First-principles data

With BEEF-vdW, we obtain for Cu3SbSe4 in I-42m a conventional cell volume (Z = 2) of 385.8 Å³. With r2SCAN, we obtain for Zn3Ga3O8 in R-3m a unit cell volume (hexagonal axes, 42 atoms) of 436.4 Å³ and a volume per atom of 10.39 Å³. With r2SCAN, we obtain for NbAs in I41md a unit cell volume (Z = 4) of 140.6 Å³ and a volume per atom of 17.58 Å³. Calculations on CuAu-ordered AlGaN2 in P-4m2 with LDA yield a cell volume V of 42.70 Å³ and a number of formula units Z of 1.